crystal & space group & case & functional & result \\
\hline
2H-WTe$_{2}$ & - & temperature: 900, carriers: electrons, doping: 19 & AMSET, without screening, in r2SCAN with spin-orbit coupling & n-type carrier mobility at 900 K computed with AMSET 101 cm² V⁻¹ s⁻¹; Seebeck coefficient calculated with AMSET at 900 K and an electron concentration of 10¹⁹ cm⁻³ -538 μV/K; (S²σ)_max (n-type, T = 900 K, AMSET) 108.4 μW/(cm K²) \\
Ba$_{5}$Mg$_{4}$Zn$_{4}$ & I4/m & - & r²SCAN & colour parameter L* 80; a* 4; b* (CIELAB color) 1; colour coordinate C* (CIELAB) 5 \\
Y$_{2}$ScInS$_{6}$ & R3 & $\mathrm{F_{S}}$, 9b (0.04, 0.35, 0.77) & HSE & E(+1/−1) - E$_{VBM}$ 2.45 eV; E$_{CBM}$ - E(+1/−1) 0.20 eV \\
tetragonal Cu$_{2}$CdGeSe$_{4}$(001) deposited on cubic AlAs(100) & - & - & r2SCAN+rVV10 with HSE06 band edges & valence band discontinuity ΔE$_{v}$ (positive if higher in Cu$_{2}$CdGeSe$_{4}$) -0.684 eV; conduction band discontinuity ΔE$_{c}$ (positive if higher in Cu$_{2}$CdGeSe$_{4}$) -1.84 eV \\
HfZrTiNi2Pd2As4 & Pm & - & r²SCAN & Hf 5d electron count per atom (filled states) 3.1; E$_{F}$-referenced center of mass of the occupied Hf 5d partial DOS -3.24 eV; Zr 4d electron count per atom (filled states) 3.2; E$_{F}$-referenced center of mass of the occupied Zr 4d partial DOS -3.06 eV; Ti 3d electron count per atom (filled states) 2.9; E$_{F}$-referenced center of mass of the occupied Ti 3d partial DOS -2.20 eV \\
CaMg2Ga2Sn2 & Immm & - & Meep, on r2SCAN & extinction ratio of the wire grid at 193 nm 6.7 dB; transmission of the wire grid at 193 nm 27 % \\
C11H10Cl2N2O9 & P21212 & - & r2SCAN+rVV10 & N 2p electron count per atom (filled states) 3.4; mean energy of the filled nitrogen 2p states measured from the valence band edge -6.45 eV; Cl 3p electron count per atom (filled states) 1.4; mean energy of the filled chlorine 3p states measured from the valence band edge -7.20 eV \\
FePt$_{2}$Al$_{4}$ & R$\bar{3}$m & - & r²SCAN & density of states at the Fermi level 0.22 per eV per atom \\
MnFe5Ga4 & Pmmm & - & r²SCAN & mean E$_{vac}$ for a set of vacancies 0.96 eV \\
Tl$_{3}$Mn$_{2}$F$_{7}$ & I4/mmm & - & HSE & theoretical band gap E$_{g}$ 3.87 eV \\
AuTiF$_{6}$ & P$\bar{1}$ & - & r2SCAN+U+rVV10 & mean atoms-in-molecules (AIM) basin volume for Au 18.4 Å3; mean atoms-in-molecules (AIM) basin volume for Ti 6.5 Å3; mean atoms-in-molecules (AIM) basin volume for F 13.9 Å3 \\
half-Heusler MgCuBi & - & - & r²SCAN & plasma frequency 3.3 eV; rms Fermi velocity √⟨v_F²⟩ 0.77 ×10⁶ m/s; total DOS at the Fermi level (both spins) 0.15 per eV per atom; EPC constant λ 0.17; transport EPC parameter 0.16; phonon energy ħω where cumulative λ$_{tr}$(ω) reaches λ$_{tr}$/2 10 meV \\